Computed values

| Compound | Symmetry | Method | Result |
|---|---|---|---|
| KScTeSe | R3m, rhombohedral | r²SCAN+rVV10 | electron mass (in the ab plane) 0.59 m_e; electron mass (along c) 1.2 m_e |
| TiSn$_2$Se$_6$ | C2/m, monoclinic | r²SCAN+rVV10 | electron mass (along b) 0.62 m_e; electron mass (at 18° from [101]) 1.1 m_e; electron mass (at 23° from [10−1]) 7.2 m_e |